1. Sr2RuIrO6 (R-3), (10-11) surface, ending in half a plane of Ru over O: r2SCAN on-site magnetic moment μ of the outermost Ru atoms 0.47 μ_B, on-site magnetic moment μ of the outermost Ir atoms 0.28 μ_B
2. Ni3Mo2O8(TeO3) (C2/m), (11-1) surface, ending in O over O and O: r2SCAN+U on-site magnetic moment μ of the outermost Ni atoms 1.67 μ_B